First-principles data

1. Ag2PdO3 (Cm, no. 8), temperature: 900, bands: hse06, carriers: electrons, doping: 19: AMSET without the carriers' screening of phonons (r2SCAN's bands fitted to HSE06's, with spin-orbit coupling) μn at 900 K from AMSET 25 cm2/V·s, electron drift mobility along the second-best axis at T = 900 K from AMSET 30 cm2/V·s, relative contribution of polar optical phonons to electron scattering in the pure crystal at 900 K 79 %, Fröhlich scattering rate for electrons in the pristine material at 900 K 65.2 per ps, AMSET-calculated mobility at 900 K for an electron concentration of 10¹⁹ cm⁻³ 22 cm2/V·s, electrical conductivity at an electron concentration of 10¹⁹ cm⁻³ and 900 K (AMSET) 35 S/cm